Simulation summary

compound & space group & method & theoretical smallest direct gap from G0W0 with spin-orbit coupling [eV] & theoretical offset of the smallest direct gap above the band gap in G0W0 with SOC [eV] \\
\hline
Mo2SiS6 & P-3m1 & G0W0 from r2SCAN (with r2SCAN's spin-orbit coupling added) & 1.84 & 0.51 \\
orthorhombic CaZrO3 & - & G0W0 from r2SCAN (with r2SCAN's spin-orbit coupling added) & 6.26 & 0.00 \\
ordered Hg0.5Cd0.5Se0.5S0.5 & R3m, no. 160 & G0W0 from r2SCAN (with r2SCAN's spin-orbit coupling added) & 0.59 & 0.00 \\